Calculated properties

formula & symmetry & method & result \\
\hline
HfPSTa & Imm2 & r2SCAN meta-GGA & conventional cell volume 131.5 Å³; number of formula units Z 2 \\
AgInO$_{4}$Zn$_{2}$ & I$\bar{4}$2m & PBEsol+D3(BJ) & volume of the conventional unit cell (16 atoms) 216.5 Å³; volume per atom 13.53 Å³ \\
BaGa$_{3}$PdPt & Cmcm & r2SCAN meta-GGA & volume of the conventional unit cell 551.8 Å³; number of formula units Z 4; volume per atom 22.99 Å³ \\
BaCdB2O5 & C2 & r2SCAN meta-GGA & volume of the unit cell 249.0 Å³; number of formula units Z 2; volume per atom 13.84 Å³ \\
Hf$_{3}$O$_{8}$Sn & P$\bar{4}$3m & PET-OMAD-S (machine-learned potential) & unit cell volume (12 atoms) 130.9 Å³; volume per atom 10.91 Å³ \\
HfSb & P6$_{3}$/mmc & r2SCAN meta-GGA & cell volume V (Z = 4) 194.1 Å³ \\
As$_{2}$Hg$_{3}$In$_{3}$PSe$_{3}$ & Cm & HSE06 hybrid DFT & cell volume 680.1 Å³; number of atoms in the cell 24 \\
BeGeTe$_{4}$Zn & I$\bar{4}$ & r2SCAN meta-GGA & conventional cell volume 402.4 Å³; number of formula units Z 2 \\